DFT results

Mo₅Al₂₂ (Fdd2), neutral Vac_Al center, 16b position, fractional coordinates (0.02, 0.24, 0.58), aluminum-rich conditions by r2SCAN meta-GGA → unrelaxed defect formation energy 2.21 eV, change in total magnetization 0.0 μB
ScSiTe₃ (P-31m), sheet, 1L by rev-vdW-DF2 → surface IP 5.47 eV
Cu2ZnSnTe2Se2 (C2), at 300 K by r2SCAN+rVV10 → third- to second-order force ratio F3/F2 in percent at classical thermal displacements 23, percent 4-phonon contribution to τ⁻¹ of heat-carrying phonons 15, percentage of κ_lat carried by phonon coherences 1
BaAg₂F₄ (I4₁/a) by r2SCAN meta-GGA → me* 0.71 mₑ
BiNiSe (Pmn2₁) by r2SCAN meta-GGA → N(EF) including spin-orbit coupling 0.54 per eV per atom
Ge₂O₃ (R-3), holes by HSE06 + SOC → 900 K Seebeck coefficient when doped to 1e+18 carriers per cubic centimeter 595 μV K⁻¹, 900 K Seebeck coefficient when doped to 1e+19 carriers per cubic centimeter 398 μV K⁻¹, 900 K Seebeck coefficient when doped to 1e+20 carriers per cubic centimeter 212 μV K⁻¹, 900 K Seebeck coefficient when doped to 1e+21 carriers per cubic centimeter 101 μV K⁻¹
AcTcO₄Br (C2/m) by r2SCAN meta-GGA → nearest-neighbour Tc–O distance 1.72 Å, nearest-neighbour Ac–O distance 2.53 Å, nearest-neighbour Ac–Br distance 3.12 Å
Ca₂InAlS₅ (Cmc2₁) by r2SCAN meta-GGA → nearest-neighbour Al–S distance 2.20 Å, nearest-neighbour In–S distance 2.52 Å, nearest-neighbour Ca–S distance 2.83 Å
CuCrTe₄ (C2/m) by r2SCAN+rVV10 → resistivity × MFP, worst axis 92.4 ×10⁻¹⁶ Ω m²
L12 TiPd3 (Pm-3m) by HSE06 hybrid DFT → density of states within about 0.4 eV of the Fermi energy 0.510 states/eV per atom
LiSr₂ReN₄ (P2₁/m) by r2SCAN meta-GGA → frequency-pressure slope of the highest phonon mode 5.0 cm-1/GPa, γi of the highest-frequency mode 0.43, smallest Gruneisen parameter of phonon modes at 50 cm-1 and above 0.12, bulk modulus (K) 82 GPa
Sr₃Al₂As₄ (C2/c), external pressure of 1 GPa by HSEsol → calculated direct gap Eg,dir 1.715 eV
tetragonal dimagnesium cobalt pentahydride by r2SCAN meta-GGA → average Mg vibrational frequency ωav 227 1/cm, average Co vibrational frequency ωav 244 1/cm, average H vibrational frequency ωav 1113 1/cm
Sc₄Ga₅Al (P4/m) by r2SCAN meta-GGA → plasma energy 3.63 eV, √⟨v_F²⟩ 4.55 ×10⁵ m/s, ρ0λ product 17.8 ×10⁻¹⁶ Ω m², smallest principal plasma frequency 3.55 eV, maximum Drude plasma frequency 3.68 eV, ρλ product along the best axis 17.4 ×10⁻¹⁶ Ω m²
TlCu₆S₄ (I4/mmm) by r2SCAN meta-GGA → formation energy per atom -0.26 eV per atom
Y2Sc2AlN5 (Immm) by SCAN → calculated direct gap Eg,dir 1.086 eV
a-Ge₀.₄₅Si₀.₁₈Se₀.₃₇ by r2SCAN+rVV10 (remark: a learned potential made the glass) → mass per unit volume 4.298 g/cc, Young's modulus 43.401 GPa, average coordination number 3.240, mean bond length 2.415 Å, energy of formation from the elements -0.074 eV per atom
V5Ru (Cmmm), -1.5% biaxial strain in the (100) plane by HSE06 hybrid DFT → atomic volume 12.8 Å^3/atom
V₂SiO₄ (Pnma), Si and V on each other's sites, charge: 0 by r2SCAN+U → formation energy of a pair of neighbouring anti-site defects 4.79 eV
Sr2(Se2O5)(SeO3) (P-1) by r2SCAN meta-GGA → E_above_hull 3 meV/atom, E_coh per atom 4.37 eV per atom, crystal density 4.06 g/cc
MnAl2TiO6 (R3) by r2SCAN+U and HSE06 → maximum longitudinal piezoelectric coefficient e33* 1.11 C m⁻², maximum longitudinal piezoelectric strain coefficient 3.7 pC/N, highest shear-mode piezoelectric charge coefficient 7.9 pC/N, magnitude of the hydrostatic piezoelectric coefficient dh 3.0 pC/N, longitudinal g_max 26.8 mV m/N, max. thickness-mode k² 2.4 %
Cs₃Pb₂(CO₃)₃I (C2/m) by r2SCAN meta-GGA → elastic tensor component C11 19.0 GPa, elastic tensor component C12 13.7 GPa, elastic tensor component C13 9.2 GPa, elastic tensor component C22 51.3 GPa, elastic tensor component C23 11.5 GPa, elastic tensor component C33 31.4 GPa
TlLuO₂ (R-3m) by r2SCAN meta-GGA → shear modulus G 44 GPa, Young's modulus 116 GPa
IrCo₈ (I4/mmm) by SOGGA → atomic volume 10.8 Å^3/atom
TiTaAgAl₅ (P4/mmm) by DFT (PBEsol) → bulk modulus K 123 GPa
Fe(TeO₃)F (P2₁/c), calculated at 600 K by r2SCAN+U → κL 2.6 W/m·K, lattice thermal conductivity without isotope scattering 2.6 W/m·K, κL at 100 nm grain size 2.1 W/m·K, lattice thermal diffusivity (D_lat) 0.91 mm²/s, volumetric heat capacity at constant volume 2.87 MJ/(m³ K), mode-heat-capacity-weighted average anharmonic linewidth as a percentage of frequency 4.3
(100)-oriented KCdGeAs₂ surface (P-1), outermost layer K, subsurface K and 2 As, from the bulk band edges by HSE06 hybrid DFT → surface electron affinity (EA) 1.59 eV
C₃H₁₀BaNO₉P₃ (P-1) by HSE06 hybrid DFT → calculated minimum vertical gap between the valence and conduction bands 7.68 eV, calculated E_gap with SO coupling 7.67 eV
SrPdGaSi₂ (I-4m2) by r2SCAN meta-GGA → shear modulus G 42.8 GPa, Young's modulus 111 GPa, lateral contraction ratio ν 0.30, crystal density 5.68 g/cc, bulk modulus under hydrostatic loading 89.8 GPa, universal elastic anisotropy index 0.09
Ti₃Ir₂Zn (P4/mmm) by r2SCAN meta-GGA → imaginary dielectric function ε2 (interband only) at 3 eV 15, imaginary dielectric function ε2 (interband only) at 5 eV 13
C7H7NS4W (P-1) by r2SCAN+rVV10 → spin-orbit-corrected cohesive energy E_coh 4.89 eV per atom
CaIrGa₄ (Pmma) by r2SCAN meta-GGA → density of states within about 0.4 eV of the Fermi energy 0.233 states/eV per atom